DFT results

At the LDA level, As1 Fe3 (P6_3/mmc, #194) shows a total magnetic moment of 6.95 μB/formula unit.
At the r2SCAN+rVV10 level, As1 Ir1 La3 (Cmcm, #63) shows a total magnetic moment of 0.33 μB/formula unit.
At the r2SCAN+rVV10 level, F1 In1 O1 (P6_3mc, #186) shows a total magnetic moment of 0.00 μB/formula unit.
According to r²SCAN, Au1 Cs3 Pb5 (P6_3/mmc, #194) has a total magnetic moment of 0.00 μB/formula unit.
According to r²SCAN, Co1 Ni2 (I4_1/amd, #141) has a total magnetic moment of 3.39 μB/formula unit.
According to r2SCAN+rVV10, Ge1 Hg1 Ra2 (Fm-3m, #225) has a total magnetic moment of 0.00 μB/formula unit.
At the GGA-PBE level, Fe1 La1 O3 (R3m, #160) shows a total magnetic moment of 0.00 μB/formula unit.
According to r²SCAN, As1 Cu1 O1 Pu1 (P4/nmm, #129) has a total magnetic moment of 4.3 μB/formula unit.
According to GGA-PBEsol, Cr1 Ru4 Ta3 (Im-3m, #229) (remark: another spin order may be lower) has a total magnetic moment of 3.88 μB/formula unit.
At the r²SCAN level, Li1 N6 Na1 (P-1, #2) shows a total magnetic moment of 0.00 μB/formula unit.
According to r2SCAN+U, Br6 Mn1 Pu1 Tl1 (P-31c, #163) has a total magnetic moment of 0.00 μB/formula unit.
At the HSE level, Ca2 La1 O6 Ta1 (Pc, #7) shows a total magnetic moment of 0.00 μB/formula unit.
According to r2SCAN+U, RaCu2O4 (P4/mnc) has a total magnetic moment of 0.00 μB/formula unit.
At the r2SCAN+rVV10 level, Br6 Cr1 Cs1 Ge1 Tl1 (I4/m, #87) (remark: the magnetic order is undecided) shows a total magnetic moment of 4.0 μB/formula unit.
At the GGA-PBE level, O3 Pb1 Si1 (Pna2_1, #33) shows a total magnetic moment of 0.00 μB/formula unit.
According to PBE+U, Fe1 O9 Sr3 Ta2 (C2, #5) (remark: another spin order may be lower) has a total magnetic moment of 4.00 μB/formula unit.
According to HSE12, Al2 Fe1 Ir2 Mn1 Ti2 (P-4m2, #115) (remark: doubtful: the cell isn't fully relaxed) has a total magnetic moment of 1.65 μB/formula unit.
According to r²SCAN, F6 Ni1 V1 (R-3, #148) (remark: not the ground state) has a total magnetic moment of 3.00 μB/formula unit.
At the r²SCAN level, Cr1 In1 O6 Zn3 (R3m, #160) (remark: another spin order may be lower) shows a total magnetic moment of 3.00 μB/formula unit.
At the LDA level, Al1 Sn1 Sr1 (P6_3mc, #186) shows a total magnetic moment of 0.00 μB/formula unit.
According to r²SCAN, Ca1 Ge1 O28 Si7 Sr1 Ta4 (P1, #1) has a total magnetic moment of 0.00 μB/formula unit.
According to GGA-PBEsol, PbRuO3 (Pm-3m) (remark: doubtful; another spin order may be lower) has a total magnetic moment of 1.47 μB/formula unit.
At the r2SCAN+D4 level, As2 O3 (R3m, #160) shows a total magnetic moment of 0.00 μB/formula unit.
At the r²SCAN level, Fe2 Sb1 (P4/nmm, #129) (remark: other calculations of this phase find no net moment) shows a total magnetic moment of 5.40 μB/formula unit.